Calculated properties

With r2SCAN+D4, we obtain for CuAgGa2Br8 (C2, No. 5) a unit cell volume of 726.8 Å³ and a number of atoms in the cell of 24. With DFT-PBEsol, we obtain for TaRe (P4/nmm, No. 129) a unit cell volume of 63.92 Å³ and a number of formula units Z of 2. With DFT-r2SCAN, we obtain for CuPtO2 (Pmna, No. 53) a unit cell volume (8 atoms) of 94.24 Å³. Calculations on Mg2V4B9 (Cmcm, No. 63) with DFT-r2SCAN yield a cell volume (60 atoms) of 528.6 Å³.